Computed values

At the r²SCAN+rVV10 level, the (0001) surface plane of tetradymite (Bi2Te2S) [R-3m] (Te-terminated, with Bi beneath) shows a work of cleavage of 18.5 meV/Å^2 and a directionally averaged tensile surface stress of 0.1 N/m.